Simulation summary

NbGd3O7 (Pnma) was studied in r²SCAN, where its energy above the hull (EAH) equals 6 meV per atom, its cohesive energy of the solid equals 7.04 eV per atom and its density equals 7.46 g/cm^3.

Within r²SCAN+rVV10, YNa2SbSe4 (P2/m) is found to have an energy above the hull (EAH) of 12 meV per atom, a cohesive energy of the solid of 3.89 eV per atom, a density of 4.70 g/cm^3 and an E_form (SOC) of -1.356 eV per atom.

MoHfO4 (I4_1/amd) was studied in r²SCAN+U, where its energy above the hull (EAH) equals 50 meV per atom, its density equals 8.98 g/cm^3 and its E_form (SOC) equals -2.923 eV per atom.

Within r²SCAN+U, TiCr3La3BaO12 (Pmmm) is found to have an energy above the hull (EAH) of 26 meV per atom and a density of 6.61 g/cm^3.